## rhombohedral InAl$_{3}$O$_{6}$ [R3]
DFT-PBEsol results
cell volume (hexagonal axes): 286.1 Å³
number of atoms in the cell: 30
volume per atom: 9.536 Å³